Calculated properties

At the r²SCAN+rVV10 level, I-42d MgGeAs2(001) on F-43m InP(100) shows a distance between the closest film and substrate atoms of 2.35 angstrom.
At the r²SCAN+rVV10 level, a film of rock-salt TbAs(100) on orthorhombic ScAlN₂(110) [wurtzite (10-10)] shows a shortest nearest-neighbor distance across the interface of 2.34 angstrom and an interface dipole of 0.94 eV.
According to r²SCAN+rVV10, a film of cubic ScN(100) on cubic Si(111) has a shortest nearest-neighbor distance across the interface of 1.79 angstrom.
According to r²SCAN+rVV10, a film of cubic MgAu(110) on spinel Co₃O₄(110) has a shortest nearest-neighbor distance across the interface of 1.91 angstrom and an interface dipole of -1.07 eV.
According to r²SCAN+rVV10, a film of fcc Pd(110) on hexagonal BeO(112̄0), fit 3 has a shortest nearest-neighbor distance across the interface of 2.19 angstrom and an interface dipole of 0.647 eV.
At the r²SCAN+rVV10 level, a film of tetragonal Ta₂Se(001) on cubic CdTe(100) shows a shortest nearest-neighbor distance across the interface of 2.94 angstrom and an interface dipole of -0.478 eV.
According to r²SCAN+rVV10, a film of tetragonal WSi₂(110) on cubic Rb₂PtCl₆(111) has a shortest nearest-neighbor distance across the interface of 2.38 angstrom and an interface dipole of -1.48 eV.
At the r²SCAN+rVV10 level, I4/mmm MoSi2(001) on P213 ZrOS(110) shows a shortest nearest-neighbor distance across the interface of 1.75 angstrom and an interface dipole of 0.29 eV.
According to r²SCAN+rVV10, a film of orthorhombic Ta₅B₆(010) on hexagonal WC(101̄0) has a shortest nearest-neighbor distance across the interface of 1.57 angstrom.
According to r²SCAN+rVV10, Fm-3m PtSn2(110) on F-43m ScPdSb(110) has a shortest nearest-neighbor distance across the interface of 2.75 angstrom and an interface dipole of 0.53 eV.
At the r²SCAN+rVV10 level, Fm-3m Ag(111) on Pnma InSbS3(001) shows a shortest nearest-neighbor distance across the interface of 2.60 angstrom and an interface dipole of -0.162 eV.
At the r²SCAN+rVV10 level, Pm-3n Nb3Au(100) on P21/c La2SiO5(100) shows a shortest nearest-neighbor distance across the interface of 2.08 angstrom and an interface dipole of 2.39 eV.
At the r²SCAN+rVV10 level, a film of tetragonal Nb₅Se₄(100) on fluorite CaF₂(111) shows a shortest nearest-neighbor distance across the interface of 2.13 angstrom and an interface dipole of 1.38 eV.
According to r²SCAN+rVV10, Cmcm ScGe(010) on Pnma GdScO3(100), fit 3 has a shortest nearest-neighbor distance across the interface of 2.03 angstrom and an interface dipole of -0.120 eV.
According to r²SCAN+rVV10, a film of monoclinic TaSb₂(201̄) on zircon-type ZrSiO₄(110) has a shortest nearest-neighbor distance across the interface of 2.16 angstrom and an interface dipole of 0.18 eV.
At the r²SCAN+rVV10 level, a film of fcc Rh(111) on tetragonal InGaP₂(100) [zincblende (110)] shows a shortest nearest-neighbor distance across the interface of 2.19 angstrom and an interface dipole of 0.84 eV.